GeSbZr in #129 by PBEsol + SOC => resistivity temperature coefficient α at 300 K 0.37 % per K, specific electrical resistance at 77 K 3.0 uOhm cm, 8 nm wire resistivity at 300 K along the best of three axes 36 uOhm cm, 300 K current-weighted mean free path of conduction electrons 9.6 nm, Drude scattering time τ at 300 K 13 fs, carrier thermal conductivity at 300 K according to the Wiedemann–Franz law 35 W/mK
Sc3PtZn2 in P-3m1 by r2SCAN meta-GGA => resistivity temperature coefficient α at 300 K 0.35 % per K, specific electrical resistance at 77 K 8.1 uOhm cm, 8 nm wire resistivity at 300 K along the best of three axes 52 uOhm cm, 300 K current-weighted mean free path of conduction electrons 3.5 nm, Drude scattering time τ at 300 K 7.1 fs, carrier thermal conductivity at 300 K according to the Wiedemann–Franz law 18 W/mK
Sr3Ta4O12 in Im-3 by r2SCAN meta-GGA => resistivity temperature coefficient α at 300 K 0.49 % per K, specific electrical resistance at 77 K 0.99 uOhm cm, 8 nm wire resistivity at 300 K along the best of three axes 30 uOhm cm, 300 K current-weighted mean free path of conduction electrons 16 nm, Drude scattering time τ at 300 K 24 fs, carrier thermal conductivity at 300 K according to the Wiedemann–Franz law 52 W/mK
InPd5S in #123 by r2SCAN meta-GGA => resistivity temperature coefficient α at 300 K 0.36 % per K, specific electrical resistance at 77 K 6.5 uOhm cm, 8 nm wire resistivity at 300 K along the best of three axes 50 uOhm cm, 300 K current-weighted mean free path of conduction electrons 6.0 nm, Drude scattering time τ at 300 K 12 fs, carrier thermal conductivity at 300 K according to the Wiedemann–Franz law 18 W/mK
Hf3In3Rh2 in #189 by PBEsol + SOC => resistivity temperature coefficient α at 300 K 0.35 % per K, specific electrical resistance at 77 K 5.9 uOhm cm, 8 nm wire resistivity at 300 K along the best of three axes 22 uOhm cm, 300 K current-weighted mean free path of conduction electrons 6.8 nm, Drude scattering time τ at 300 K 13 fs, carrier thermal conductivity at 300 K according to the Wiedemann–Franz law 24 W/mK
Sc2Se in Cmcm by r2SCAN meta-GGA => resistivity temperature coefficient α at 300 K 0.37 % per K, specific electrical resistance at 77 K 8.6 uOhm cm, 8 nm wire resistivity at 300 K along the best of three axes 48 uOhm cm, 300 K current-weighted mean free path of conduction electrons 4.2 nm, Drude scattering time τ at 300 K 14 fs, carrier thermal conductivity at 300 K according to the Wiedemann–Franz law 12 W/mK
AuGeIn2Sr in #107 by PBEsol + SOC => resistivity temperature coefficient α at 300 K 0.34 % per K, specific electrical resistance at 77 K 4.0 uOhm cm, 8 nm wire resistivity at 300 K along the best of three axes 32 uOhm cm, 300 K current-weighted mean free path of conduction electrons 13 nm, Drude scattering time τ at 300 K 13 fs, carrier thermal conductivity at 300 K according to the Wiedemann–Franz law 38 W/mK
ZrTa3C4 in Pm-3m by r2SCAN meta-GGA => resistivity temperature coefficient α at 300 K 0.40 % per K, specific electrical resistance at 77 K 3.4 uOhm cm, 8 nm wire resistivity at 300 K along the best of three axes 27 uOhm cm, 300 K current-weighted mean free path of conduction electrons 4.3 nm, Drude scattering time τ at 300 K 4.4 fs, carrier thermal conductivity at 300 K according to the Wiedemann–Franz law 35 W/mK
Nb2Te in #129 by r2SCAN meta-GGA => resistivity temperature coefficient α at 300 K 0.35 % per K, specific electrical resistance at 77 K 32 uOhm cm, 8 nm wire resistivity at 300 K along the best of three axes 160 uOhm cm, 300 K current-weighted mean free path of conduction electrons 2.3 nm, Drude scattering time τ at 300 K 5.0 fs, carrier thermal conductivity at 300 K according to the Wiedemann–Franz law 4.1 W/mK
MnP-type GePt in #62 by PBEsol + SOC => resistivity temperature coefficient α at 300 K 0.35 % per K, specific electrical resistance at 77 K 5.4 uOhm cm, 8 nm wire resistivity at 300 K along the best of three axes 42 uOhm cm, 300 K current-weighted mean free path of conduction electrons 7.9 nm, Drude scattering time τ at 300 K 11 fs, carrier thermal conductivity at 300 K according to the Wiedemann–Franz law 28 W/mK
La2ZrPd9 in P4/mmm by r2SCAN meta-GGA => resistivity temperature coefficient α at 300 K 0.35 % per K, specific electrical resistance at 77 K 1.8 uOhm cm, 8 nm wire resistivity at 300 K along the best of three axes 18 uOhm cm, 300 K current-weighted mean free path of conduction electrons 25 nm, Drude scattering time τ at 300 K 32 fs, carrier thermal conductivity at 300 K according to the Wiedemann–Franz law 73 W/mK
TiIrGa in P-62m by PBEsol + SOC => resistivity temperature coefficient α at 300 K 0.37 % per K, specific electrical resistance at 77 K 14 uOhm cm, 8 nm wire resistivity at 300 K along the best of three axes 140 uOhm cm, 300 K current-weighted mean free path of conduction electrons 5.6 nm, Drude scattering time τ at 300 K 20 fs, carrier thermal conductivity at 300 K according to the Wiedemann–Franz law 7.3 W/mK
B2Pd7Sr3 in #166 by r2SCAN meta-GGA => resistivity temperature coefficient α at 300 K 0.39 % per K, specific electrical resistance at 77 K 3.4 uOhm cm, 8 nm wire resistivity at 300 K along the best of three axes 32 uOhm cm, 300 K current-weighted mean free path of conduction electrons 16 nm, Drude scattering time τ at 300 K 29 fs, carrier thermal conductivity at 300 K according to the Wiedemann–Franz law 33 W/mK
Al2ScZn in #123 by r2SCAN meta-GGA => resistivity temperature coefficient α at 300 K 0.39 % per K, specific electrical resistance at 77 K 0.82 uOhm cm, 8 nm wire resistivity at 300 K along the best of three axes 20 uOhm cm, 300 K current-weighted mean free path of conduction electrons 20 nm, Drude scattering time τ at 300 K 21 fs, carrier thermal conductivity at 300 K according to the Wiedemann–Franz law 97 W/mK
As3Se2 in #166 by r2SCAN meta-GGA => resistivity temperature coefficient α at 300 K 0.35 % per K, specific electrical resistance at 77 K 14 uOhm cm, 8 nm wire resistivity at 300 K along the best of three axes 81 uOhm cm, 300 K current-weighted mean free path of conduction electrons 4.3 nm, Drude scattering time τ at 300 K 7.5 fs, carrier thermal conductivity at 300 K according to the Wiedemann–Franz law 11 W/mK
AgHf in #129 by PBEsol + SOC => resistivity temperature coefficient α at 300 K 0.35 % per K, specific electrical resistance at 77 K 2.9 uOhm cm, 8 nm wire resistivity at 300 K along the best of three axes 27 uOhm cm, 300 K current-weighted mean free path of conduction electrons 9.1 nm, Drude scattering time τ at 300 K 16 fs, carrier thermal conductivity at 300 K according to the Wiedemann–Franz law 49 W/mK